Calculated properties

When Ca2SiF8 in C2/m is calculated with r²SCAN, the conventional cell volume (22 atoms) is 269.5 Å³ and the volume per atom is 12.25 Å³.
When Na3Ni2SnO6 in P-1 is calculated with r²SCAN+U, the cell volume V is 257.8 Å³ and the number of atoms in the cell is 24.
We ran MACE-MPA-0 (machine-learned potential) on In2GaAlSb4 in P3m1 and found that its conventional cell volume is 263.2 Å³ and its number of atoms in the cell is 8.
When SrPd2Pt2Ag in Imm2 is calculated with HSEsol, the unit cell volume is 214.7 Å³, the number of atoms in the cell is 12 and the volume per atom is 17.90 Å³.
When Nb5Zn in Cmmm is calculated with GGA-PBEsol, the unit cell volume is 202.8 Å³ and the number of atoms in the cell is 12.
When C14N2H6TeSe in P1 is calculated with rVV10 (remark: doubtful: the cell isn't fully relaxed), the conventional cell volume is 288.0 Å³, the number of atoms in the cell is 24 and the volume per atom is 12.00 Å³.
When In2Al4P3Sb3 in P3m1 is calculated with GGA-PBEsol, the unit cell volume (12 atoms) is 314.4 Å³ and the volume per atom is 26.20 Å³.
When W2AlSi3 in P4mm is calculated with r²SCAN, the unit cell volume (6 atoms) is 82.92 Å³.
When CaAu4Zn2Ga in R-3m is calculated with r²SCAN, the volume of the conventional unit cell (hexagonal axes) is 448.3 Å³ and the number of atoms in the cell is 24.
We ran r²SCAN on Ni2InGa2 in P-3m1 and found that its conventional cell volume (5 atoms) is 75.51 Å³ and its volume per atom is 15.10 Å³.
We ran GGA-PBEsol on La3O4I in P4/mmm and found that its volume of the unit cell is 162.0 Å³ and its number of atoms in the cell is 8.
When Mg3PSb in P3m1 is calculated with GGA-PBEsol, the cell volume is 112.4 Å³ and the number of atoms in the cell is 5.
When CaAgInSi2 in I-4m2 is calculated with MACE-MPA-0 (machine-learned potential), the volume of the unit cell (10 atoms) is 208.6 Å³.
When Cu3BiSe4 in P-43m is calculated with MACE-MPA-0 (machine-learned potential), the volume of the unit cell is 192.4 Å³ and the number of atoms in the cell is 8.
When germanium diarsenide (GeAs2) in Pa-3 is calculated with PET-OMAD-S (machine-learned potential), the cell volume is 245.1 Å³, the number of atoms in the cell is 12 and the volume per atom is 20.43 Å³.
When Cs2TeI4Cl2 in I4/mmm is calculated with r²SCAN+rVV10, the unit cell volume is 726.8 Å³ and the number of formula units Z is 2.